Simulation summary

C1 I2 Sc2 (P$\bar{3}$m1) by r²SCAN+D4 => average volume per atom 23.4 A^3/atom
Si4 Ti2 W3 (P2$_1$/c) by r²SCAN => Ti 3d partial density of states at the Fermi level per eV per Ti atom 1.07, W 5d partial density of states at the Fermi level per eV per W atom 0.78, Si 3p partial density of states at the Fermi level per eV per Si atom 0.097